First-principles data

monolayer phosphorene on IrTe2
functional: r2SCAN+rVV10
work of separation without relaxation: 0.335 J m-2
equilibrium interlayer distance d$_{eq}$: 3.42 Å
WF of the contact: 5.09 eV
shift of the vacuum level caused by the 2D overlayer: -0.0552 eV

monolayer MoSe2 on Fe(100)
functional: r2SCAN+rVV10
work of separation without relaxation: 1.124 J m-2
equilibrium interlayer distance d$_{eq}$: 2.438 Å
WF of the contact: 3.839 eV
shift of the vacuum level caused by the 2D overlayer: 0.482 eV